Simulation summary

1. PN4H8At [P4/nbm, #125]: r2SCAN+rVV10 shifted to the HSE06 gap zero-frequency electronic refractive index 1.72, high-frequency dielectric constant ε∞ 2.97, refractive index at a wavelength of 589 nm 1.76, long-wavelength birefringence 0.070, Δn at 589 nm 0.072, Abbe no. 30
2. KPbBiSe3 [P21/m, #11]: r2SCAN+rVV10 shifted to the HSE06 gap zero-frequency electronic refractive index 3.27, high-frequency dielectric constant ε∞ 10.7, refractive index at a wavelength of 589 nm 4.18, long-wavelength birefringence 0.204, Δn at 589 nm 0.625, direct absorption edge (α = 1 μm⁻¹) 1.82 eV
3. C7H4S3 [C2/c]: r2SCAN+rVV10 shifted to the HSE06 gap zero-frequency electronic refractive index 2.18, high-frequency dielectric constant ε∞ 4.77, refractive index at a wavelength of 589 nm 2.49, long-wavelength birefringence 0.199, Δn at 589 nm 0.257, direct absorption edge (α = 1 μm⁻¹) 2.41 eV
4. AuGaBrCl3 [P1, #1]: r2SCAN+rVV10 shifted to the HSE06 gap zero-frequency electronic refractive index 1.85, high-frequency dielectric constant ε∞ 3.41, refractive index at a wavelength of 589 nm 1.89, long-wavelength birefringence 0.156, Δn at 589 nm 0.164, Abbe no. 32
5. C10H12F6O6 [P21/c, #14]: r2SCAN+rVV10 shifted to the HSE06 gap zero-frequency electronic refractive index 1.52, high-frequency dielectric constant ε∞ 2.31, refractive index at a wavelength of 589 nm 1.53, long-wavelength birefringence 0.088, Δn at 589 nm 0.091, Abbe no. 78
6. Li3TeSe3Cl [R3m]: r2SCAN+rVV10 shifted to the HSE06 gap zero-frequency electronic refractive index 2.19, high-frequency dielectric constant ε∞ 4.80, refractive index at a wavelength of 589 nm 2.35, long-wavelength birefringence 0.302, Δn at 589 nm 0.414, Abbe no. 8.1
7. RbSnS4 [P21/c, #14]: r2SCAN+rVV10 shifted to the HSE06 gap zero-frequency electronic refractive index 2.25, high-frequency dielectric constant ε∞ 5.06, refractive index at a wavelength of 589 nm 2.40, long-wavelength birefringence 0.211, Δn at 589 nm 0.263, direct absorption edge (α = 1 μm⁻¹) 2.59 eV
8. C16H10ClN3O2Zn [P21/m, #11]: r2SCAN+rVV10 shifted to the HSE06 gap zero-frequency electronic refractive index 1.91, high-frequency dielectric constant ε∞ 3.65, refractive index at a wavelength of 589 nm 1.99, long-wavelength birefringence 0.526, Δn at 589 nm 0.628, Abbe no. 14
9. Sc6IrO12 [R-3, #148]: r2SCAN shifted to the HSE06 gap zero-frequency electronic refractive index 2.32, high-frequency dielectric constant ε∞ 5.40, refractive index at a wavelength of 589 nm 2.60, long-wavelength birefringence 0.025, Δn at 589 nm 0.107, direct absorption edge (α = 1 μm⁻¹) 2.21 eV
10. La(SeO3)F [P-1, #2]: r2SCAN shifted to the HSE06 gap zero-frequency electronic refractive index 1.68, high-frequency dielectric constant ε∞ 2.83, refractive index at a wavelength of 589 nm 1.71, long-wavelength birefringence 0.160, Δn at 589 nm 0.172, Abbe no. 43
11. RuAs3 [P-1, #2]: r2SCAN shifted to the HSE06 gap zero-frequency electronic refractive index 4.07, high-frequency dielectric constant ε∞ 16.6, refractive index at a wavelength of 589 nm 4.98, long-wavelength birefringence 0.273, Δn at 589 nm 0.414, direct absorption edge (α = 1 μm⁻¹) 1.59 eV
12. CsRb2Bi2Br9 [P-3m1, #164]: r2SCAN+rVV10 shifted to the HSE06 gap zero-frequency electronic refractive index 2.06, high-frequency dielectric constant ε∞ 4.25, refractive index at a wavelength of 589 nm 2.19, long-wavelength birefringence 0.013, Δn at 589 nm 0.021, Abbe no. 9.8
13. Ca4Al6O12(SO4) [I-4, #82]: r2SCAN shifted to the HSE06 gap zero-frequency electronic refractive index 1.56, high-frequency dielectric constant ε∞ 2.42, refractive index at a wavelength of 589 nm 1.57, long-wavelength birefringence 0.003, Δn at 589 nm 0.003, Abbe no. 63 [measured: Ca4Al6O12(SO4) (sodalite-like): refractive index 1.566 (at 589 nm)]
14. RbAsBrF3 [P-1, #2]: r2SCAN shifted to the HSE06 gap zero-frequency electronic refractive index 1.70, high-frequency dielectric constant ε∞ 2.87, refractive index at a wavelength of 589 nm 1.73, long-wavelength birefringence 0.161, Δn at 589 nm 0.186, Abbe no. 27
15. NaTl2InI4 [P2/m]: r2SCAN+rVV10 shifted to the HSE06 gap zero-frequency electronic refractive index 2.37, high-frequency dielectric constant ε∞ 5.62, refractive index at a wavelength of 589 nm 2.65, long-wavelength birefringence 0.028, Δn at 589 nm 0.031, direct absorption edge (α = 1 μm⁻¹) 2.15 eV
16. KSrScBr6 [P-31c, #163]: r2SCAN+rVV10 shifted to the HSE06 gap zero-frequency electronic refractive index 1.75, high-frequency dielectric constant ε∞ 3.08, refractive index at a wavelength of 589 nm 1.79, long-wavelength birefringence 0.014, Δn at 589 nm 0.015, Abbe no. 27
17. Ba2Lu(BO3)2Cl [P21/m, #11]: r2SCAN shifted to the HSE06 gap zero-frequency electronic refractive index 1.76, high-frequency dielectric constant ε∞ 3.09, refractive index at a wavelength of 589 nm 1.78, long-wavelength birefringence 0.064, Δn at 589 nm 0.067, Abbe no. 56
18. Cs2VBr2Cl4 [I4/mmm]: r2SCAN+U+rVV10 shifted to the HSE06 gap zero-frequency electronic refractive index 1.94, high-frequency dielectric constant ε∞ 3.77, refractive index at a wavelength of 589 nm 2.10, long-wavelength birefringence 0.057, Δn at 589 nm 0.119, direct absorption edge (α = 1 μm⁻¹) 2.36 eV
19. Na3AlAs2 [Ibam, #72]: r2SCAN shifted to the HSE06 gap zero-frequency electronic refractive index 2.63, high-frequency dielectric constant ε∞ 6.93, refractive index at a wavelength of 589 nm 3.14, long-wavelength birefringence 0.133, Δn at 589 nm 0.059, direct absorption edge (α = 1 μm⁻¹) 1.92 eV
20. Na2CdUSe4 [P2/m]: r2SCAN+rVV10 shifted to the HSE06 gap zero-frequency electronic refractive index 2.36, high-frequency dielectric constant ε∞ 5.58, refractive index at a wavelength of 589 nm 2.51, long-wavelength birefringence 0.209, Δn at 589 nm 0.312, direct absorption edge (α = 1 μm⁻¹) 2.68 eV
21. C10H16Cl2N4O8 [P-1, #2]: r2SCAN+rVV10 shifted to the HSE06 gap zero-frequency electronic refractive index 1.65, high-frequency dielectric constant ε∞ 2.72, refractive index at a wavelength of 589 nm 1.67, long-wavelength birefringence 0.165, Δn at 589 nm 0.176, Abbe no. 49
22. KMn2SnBr8 [P-3, #147]: r2SCAN+U+rVV10 shifted to the HSE06 gap zero-frequency electronic refractive index 2.08, high-frequency dielectric constant ε∞ 4.31, refractive index at a wavelength of 589 nm 1.98, long-wavelength birefringence 0.086, Δn at 589 nm 0.582, direct absorption edge (α = 1 μm⁻¹) 1.49 eV
23. Cs4Au2BiSb [Amm2, #38]: r2SCAN+rVV10 shifted to the HSE06 gap zero-frequency electronic refractive index 2.72, high-frequency dielectric constant ε∞ 7.40, refractive index at a wavelength of 589 nm 3.68, long-wavelength birefringence 0.520, Δn at 589 nm 1.545, direct absorption edge (α = 1 μm⁻¹) 1.88 eV
24. TlTiF4 [C2/c, #15]: r2SCAN+U shifted to the HSE06 gap zero-frequency electronic refractive index 1.72, high-frequency dielectric constant ε∞ 2.96, refractive index at a wavelength of 589 nm 1.75, long-wavelength birefringence 0.023, Δn at 589 nm 0.024, Abbe no. 35